Computed values

Calculations on NiGe<sub>3</sub>Se<sub>2</sub>Te<sub>2</sub> (Cm) (at the lattice parameters of SnGe<sub>3</sub>Se<sub>2</sub>Te<sub>2</sub>) with PBEsol+DMFT yield an electronic specific heat coefficient C<sub>el</sub>/T of 20.920 mJ/(mol K²).
With r2SCAN, we obtain for Ti<sub>3</sub>RhSi<sub>3</sub> (Cmcm) an energy above hull (E<sub>hull</sub>) of 51 meV/atom, a cohesive energy of the solid of 5.63 eV/atom, a total density of states (TDOS) at E<sub>F</sub> of 0.45 per eV per atom, a bare Sommerfeld coefficient of 7.49 mJ/(mol K²) and a mass per unit volume of 5.32 g/cm3.
Calculations on La<sub>2</sub>Pt<sub>6</sub>Si (C2/m) with r2SCAN yield an energy above hull (E<sub>hull</sub>) of 43 meV/atom, a cohesive energy of the solid of 6.26 eV/atom, a total density of states (TDOS) at E<sub>F</sub> of 0.38 per eV per atom, a bare Sommerfeld coefficient of 7.92 mJ/(mol K²), a mass per unit volume of 14.5 g/cm3 and a formation energy E<sub>f</sub> calculated with spin–orbit coupling (SOC) of -1.035 eV/atom.
With PBEsol+DMFT, we obtain for HfNbSe4 (P-3m1) an electronic specific heat coefficient C<sub>el</sub>/T of 8.664 mJ/(mol K²).
Calculations on ordered Hf<sub>0.5</sub>Zr<sub>0.5</sub>Fe (P4/mmm) with r2SCAN yield an energy above hull (E<sub>hull</sub>) of 117 meV/atom, a cohesive energy of the solid of 5.42 eV/atom, a total density of states (TDOS) at E<sub>F</sub> of 0.37 per eV per atom, a bare Sommerfeld coefficient of 1.74 mJ/(mol K²), a mass per unit volume of 10.04 g/cm3 and a formation energy E<sub>f</sub> calculated with spin–orbit coupling (SOC) of -0.082 eV/atom.
Calculations on NbAu<sub>5</sub> (P2/m) with PBEsol+DMFT yield an electronic specific heat coefficient C<sub>el</sub>/T of 20.328 mJ/(mol K²).
With r2SCAN, we obtain for Au4Al with Pt on 2 of 16 Au sites a relative formation volume ΔV<sub>f</sub>/V<sub>elements</sub> of -1.56 %, an enthalpy of formation of -0.286 eV/atom and an energy with respect to the most stable combination of other phases of 0.042 eV/atom.
Calculations on Ba<sub>2</sub>Mn<sub>2</sub>Sb<sub>2</sub>O (P6<sub>3</sub>/mmc) with r2SCAN+rVV10 yield a vibrational entropy S<sub>vib</sub> at T = 50 K of 37.1 J/(mol K), a vibrational entropy S<sub>vib</sub> at T = 100 K of 103.6 J/(mol K), a vibrational entropy S<sub>vib</sub> at T = 200 K of 200.2 J/(mol K), a vibrational entropy S<sub>vib</sub> at T = 298 K of 263.9 J/(mol K), a vibrational entropy S<sub>vib</sub> at T = 600 K of 382.2 J/(mol K) and a vibrational entropy S<sub>vib</sub> at T = 1000 K of 470.4 J/(mol K).
With r2SCAN, we obtain for Zr<sub>2</sub>TiNi<sub>3</sub>PdAs<sub>4</sub> (Pm) an energy above hull (E<sub>hull</sub>) of 39 meV/atom, a cohesive energy of the solid of 4.97 eV/atom, a total density of states (TDOS) at E<sub>F</sub> of 0.20 per eV per atom, a bare Sommerfeld coefficient of 5.2 mJ/(mol K²) and a mass per unit volume of 7.53 g/cm3.
Calculations on Ti<sub>2</sub>Ge (I4/mcm) with PBEsol+DMFT yield an electronic specific heat coefficient C<sub>el</sub>/T of 4.551 mJ/(mol K²).
Calculations on Sc<sub>4</sub>Pd<sub>5</sub>Pt (C2/m) with r2SCAN yield an energy above hull (E<sub>hull</sub>) of 42 meV/atom, a cohesive energy of the solid of 5.19 eV/atom, a total density of states (TDOS) at E<sub>F</sub> of 0.51 per eV per atom, a bare Sommerfeld coefficient of 11.9 mJ/(mol K²), a mass per unit volume of 8.87 g/cm3 and a formation energy E<sub>f</sub> calculated with spin–orbit coupling (SOC) of -0.948 eV/atom.
Calculations on V6GaN (R-3) with PBEsol+DMFT yield an electronic specific heat coefficient C<sub>el</sub>/T of 29.744 mJ/(mol K²).
With r2SCAN, we obtain for Sr2MgPd3Zn4 (P-4m2) an energy above hull (E<sub>hull</sub>) of 56 meV/atom, a cohesive energy of the solid of 2.83 eV/atom, a total density of states (TDOS) at E<sub>F</sub> of 0.43 per eV per atom, a bare Sommerfeld coefficient of 10.2 mJ/(mol K²) and a mass per unit volume of 6.35 g/cm3.
Calculations on OsCl<sub>4</sub> (Cmmm) with r2SCAN+rVV10 yield a heat capacity at constant volume (50 K) of 33.0 J/(mol K), a heat capacity at constant volume (100 K) of 68.0 J/(mol K), a heat capacity at constant volume (200 K) of 102.0 J/(mol K), a heat capacity at constant volume (298 K) of 113.5 J/(mol K), a heat capacity at constant volume (600 K) of 121.5 J/(mol K) and a heat capacity at constant volume (1000 K) of 123.5 J/(mol K).
Calculations on Sr<sub>4</sub>La<sub>4</sub>Al<sub>6</sub>WSiO<sub>24</sub> (R3) with r2SCAN, harmonic yield a high-to-low edge ratio of the lowest-lying vibrational band gap at the r2SCAN level (1 if no gap opens) of 1.01, a zero-point energy (r2SCAN) of 69.3 meV/atom and a harmonic vibrational entropy at 298 K from r2SCAN of 732 J/(mol K).
Calculations on Sc5S2 (C2/c) with r2SCAN yield an energy above hull (E<sub>hull</sub>) of 95 meV/atom, a cohesive energy of the solid of 4.84 eV/atom, a total density of states (TDOS) at E<sub>F</sub> of 0.83 per eV per atom, a bare Sommerfeld coefficient of 13.72 mJ/(mol K²) and a mass per unit volume of 3.38 g/cm3.
With r2SCAN, we obtain for MgPd<sub>3</sub>As<sub>2</sub> (C2/m) an energy above hull (E<sub>hull</sub>) of 63 meV/atom, a cohesive energy of the solid of 3.75 eV/atom, a total density of states (TDOS) at E<sub>F</sub> of 0.32 per eV per atom, a bare Sommerfeld coefficient of 4.50 mJ/(mol K²) and a mass per unit volume of 7.97 g/cm3.
Calculations on MnRu<sub>2</sub>As (Fm-3m) with r2SCAN yield an energy above hull (E<sub>hull</sub>) of 74 meV/atom, a cohesive energy of the solid of 4.89 eV/atom, a total density of states (TDOS) at E<sub>F</sub> of 0.44 per eV per atom, a bare Sommerfeld coefficient of 4.12 mJ/(mol K²) and a mass per unit volume of 10.19 g/cm3.
Calculations on Pd<sub>6</sub>Au<sub>5</sub>Te (Immm) with r2SCAN yield an energy above hull (E<sub>hull</sub>) of 14 meV/atom, a cohesive energy of the solid of 3.82 eV/atom, a total density of states (TDOS) at E<sub>F</sub> of 0.33 per eV per atom, a bare Sommerfeld coefficient of 9.2 mJ/(mol K²), a mass per unit volume of 14.53 g/cm3 and a formation energy E<sub>f</sub> calculated with spin–orbit coupling (SOC) of -0.153 eV/atom.
With r2SCAN+rVV10, we obtain for Ba<sub>2</sub>SnTe<sub>2</sub>S<sub>2</sub> (P2<sub>1</sub>/m) a vibrational entropy S<sub>vib</sub> at T = 50 K of 62.3 J/(mol K), a vibrational entropy S<sub>vib</sub> at T = 100 K of 137.9 J/(mol K), a vibrational entropy S<sub>vib</sub> at T = 200 K of 239.4 J/(mol K), a vibrational entropy S<sub>vib</sub> at T = 298 K of 304.5 J/(mol K), a vibrational entropy S<sub>vib</sub> at T = 600 K of 423.5 J/(mol K) and a vibrational entropy S<sub>vib</sub> at T = 1000 K of 512.4 J/(mol K).
Calculations on ZrRuCu<sub>2</sub> (P4/mmm) with PBEsol+DMFT yield an electronic specific heat coefficient C<sub>el</sub>/T of 1.560 mJ/(mol K²).
Calculations on W2CoNiAl4 (P4mm) with PBEsol+DMFT yield an electronic specific heat coefficient C<sub>el</sub>/T of 10.808 mJ/(mol K²).
With r2SCAN, we obtain for Pd<sub>3</sub>Se<sub>4</sub> (Fd-3m) an energy above hull (E<sub>hull</sub>) of 36 meV/atom, a cohesive energy of the solid of 3.53 eV/atom, a total density of states (TDOS) at E<sub>F</sub> of 0.46 per eV per atom, a bare Sommerfeld coefficient of 7.56 mJ/(mol K²) and a mass per unit volume of 7.19 g/cm3.
Calculations on Ti<sub>2</sub>FeCo (P4/mmm) (at the lattice parameters of Ti<sub>2</sub>FeIr) with PBEsol+DMFT yield an electronic specific heat coefficient C<sub>el</sub>/T of 15.832 mJ/(mol K²).